First-principles data

HSE06 gives the Hf-Ta compound HfTa2 (space group P-6m2, #187) a formation energy per atom of 0.3 eV atom⁻¹.
HSE06 gives C14H10MnN6Ni (space group C2/m, #12) an optical permittivity ε_opt of 2.72, an optical index n of 1.65, an optical birefringence of 0.131, a sub-gap reflectivity R of 0.060 and a clamped-ion polarisability of 32.3 Å³ per formula unit.
r²SCAN gives the Ta-Ni compound TaNi2 (space group I4/mmm, #139) a dω/dP of the highest-frequency phonon of 1.8 cm-1/GPa, a mode Grüneisen parameter of the highest-frequency phonon of 1.61, a minimum mode Grüneisen parameter γ_min (ω ≥ 50 cm-1) of 1.61 and a bulk modulus of 233 GPa.
r2SCAN+rVV10 with HSE06 band edges gives Fm-3m HoN(100) on Pm-3m LaAlO3(100) (remark: 4f levels left out) a valence-band edge of HoN above that of LaAlO3 of 3.14 eV and a conduction-band edge of HoN above that of LaAlO3 of -0.89 eV.
r²SCAN gives amorphous 58.7Al2O3·41.3TiO2 (remark: a learned potential made the glass) an ε(0) of 12.344.
LDA predicts that MgSbS2I (space group C2/m) has a V/N of 24 Å3/atom.
r²SCAN gives the yttrium aluminum boride Y2AlB2 (space group Cmmm, #65) a wavelength of the dip in R(λ) of 660 nm and a dip reflectivity R_dip of 42 %.
r2SCAN+SOC predicts that the hafnium titanium copper telluride HfTi5CuTe2 (space group Amm2, #38) has a calculated band gap Eg of 0.0 eV.
r²SCAN predicts that Sr2CuF6 (space group Cmce) has a dω/dP of the highest-frequency phonon of 5.7 cm-1/GPa, a mode Grüneisen parameter of the highest-frequency phonon of 0.81, a minimum mode Grüneisen parameter γ_min (ω ≥ 50 cm-1) of -4.9 and a bulk modulus of 72 GPa.
HSE06 predicts that AtCsF (space group I4/mmm, #139) has a calculated smallest direct gap of 2.34 eV, a calculated Eg^SOC of 1.63 eV and a calculated SOC-corrected minimum direct gap of 1.63 eV.
r²SCAN predicts that the yttrium gold germanide YAu4Ge2 (space group Cmmm, #65) has an unscreened intraband plasma energy of 5.85 eV, a minimum principal-axis bare plasma energy ħω_p,min of 5.59 eV, a lowest plasmon frequency of 12.99 eV, a plasmonic quality factor −ε1/ε2 at 633 nm of 0.26, a solar energy absorption of an opaque layer of 37 % and a VLT (10 nm film) of 28 %.
PET-MAD-S 1.6 (machine-learned potential) gives Po2Rb3TaTe2 (space group Fmm2, #42) a highest zone-center phonon frequency of the computed cell of 214.9 cm-1.
PBEsol gives the (110) surface of V5WRu4 (space group P4/mmm) (6.3 Å film) a mean density of states in a window of roughly ±0.2 eV centred on EF of 0.974 states/eV per atom.
r2SCAN with HSE06 band edges gives lithium at the magnesium position in magnesium mercury sulfide Mg2HgS3 (space group Fdd2, #43) (Wyckoff site 16b, x = 0.0, y = 0.17, z = 0.5) an unpaired electron number in the q = +1 state of 0.00, an unpaired electron number in the q = 0 state of 1 and an unpaired electron number in the q = -1 state of 0.00.
r2SCAN+rVV10 predicts that the calcium cobalt boride CaCoB (space group P4/nmm, #129) has a shear elastic modulus of 44.2 GPa, a Young's modulus of 108 GPa, a Poisson's ratio σ of 0.22, a ρ of 3.59 g/cm³, a bulk modulus under hydrostatic loading of 55.6 GPa and a universal anisotropy index A^U of 3.1.
r2SCAN with spin–orbit coupling predicts that C16H18ClNO2 (space group P21) has a valence-band spin splitting of 1 meV and a spin splitting of the conduction band of 0.00 meV.
r²SCAN predicts that the Mn-Fe-Al compound MnFe6Al3 (space group P2_1/m, #11) has a formation energy per atom of -0.1 eV atom⁻¹.
r²SCAN predicts that WCr2Rh9 (space group R3m) has a total ms (with SOC) of 0.45 μB per formula unit.
r²SCAN predicts that the Mg-Pt-Au compound Mg5Pt4Au (space group P4/mmm, #123) has a resistivity–mean free path product along the worst axis of 14.8 ×10⁻¹⁶ Ω m².
r²SCAN predicts that Sc2Ni3Zn2 (space group R-3m) has a scandium electric field gradient (Vzz) of 3.80 ×10²¹ V/m², a η of the EFG at Sc of 0.00, a magnitude of the Sc quadrupole coupling constant of 20.2 MHz, a position of the highest-frequency peak in the scandium NQR spectrum of 4.33 MHz, a zinc electric field gradient (Vzz) of -4.98 ×10²¹ V/m² and a η of the EFG at Zn of 0.00.
r2SCAN+rVV10 predicts that Cl4Cs2I2Pd (space group I4/mmm, #139) has a Cl c-axis RMS displacement at 298 K of 0.171 Å and a Cl RMS displacement ⊥ c at 298 K of 0.144 Å.
r2SCAN+rVV10 predicts that zincblende zinc polonide has a centroid of the phonon DOS of 108 cm-1, a Debye temperature ΘD based on the mean phonon frequency ⟨ω⟩ of 206 K, a widest gap in the phonon density of states of 45 cm-1, a vibrational energy at 0 K of 20.0 meV per atom and a heat capacity per unit mass at constant volume and 298 K of 0.177 J g⁻¹ K⁻¹.
r2SCAN+rVV10 gives Cs2UO2Cl4 (dicesium uranyl tetrachloride) (space group C2/m, #12) a single-crystal elastic constant C44 of 4.2 GPa, a single-crystal elastic constant C55 of 11.1 GPa, a single-crystal elastic constant C66 of 9.5 GPa, a single-crystal elastic constant C15 of -2.4 GPa, a single-crystal elastic constant C25 of -2.6 GPa and a single-crystal elastic constant C35 of 0.7 GPa.
AM05 gives NbCr3C4 (space group Pm-3m) a net spin moment of 0.5 Bohr magnetons per atom.